First-principles data

Q: What does GGA-PBEsol give for GaAlPSb (space group R3m)?
A: The unit cell volume (hexagonal axes, 12 atoms) is 291.6 Å³ and the volume per atom is 24.30 Å³.

Task: estimate the r²SCAN+U result for MnGa2O4 (space group Fd-3m).
Answer: unit cell volume (Z = 8) 604.2 Å³

Task: estimate the r²SCAN+U result for Cs4PuF10 (space group C2/m).
Answer: unit cell volume (Z = 2) 681.6 Å³

Q: What does LDA give for germanium-IV?
A: The unit cell volume (16 atoms) is 330.7 Å³ and the volume per atom is 20.67 Å³.

Task: estimate the r²SCAN result for Ti30WMo6N39 (space group P3).
Answer: unit cell volume 739.5 Å³ and number of atoms in the cell 76

Q: What does r²SCAN+SOC give for In2Ga3P3Sb2 (space group R3m)?
A: The unit cell volume (hexagonal axes) is 774.5 Å³, the number of formula units Z is 3 and the volume per atom is 25.82 Å³.

Task: estimate the r²SCAN result for CsCl-type HfOs.
Answer: unit cell volume (2 atoms) 34.14 Å³

Task: estimate the r²SCAN result for NiAl4Pb (space group P4/mmm).
Answer: unit cell volume 114.5 Å³ and number of formula units Z 1

Task: estimate the r²SCAN result for MgHgZn2Te4 (space group P3m1).
Answer: unit cell volume 252.4 Å³, number of atoms in the cell 8 and volume per atom 31.55 Å³

Task: estimate the SevenNet-l3i5 (machine-learned potential) result for Sm2O2Se (space group P-3m1).
Answer: unit cell volume (Z = 1) 94.51 Å³ and volume per atom 18.90 Å³

Q: What does GGA-PBE give for CrMnP2 (space group P-3m1)?
A: The unit cell volume is 50.01 Å³, the number of atoms in the cell is 4 and the volume per atom is 12.50 Å³.

Q: What does r²SCAN give for La2Ni3Zn (space group Fmmm)?
A: The unit cell volume (48 atoms) is 959.0 Å³.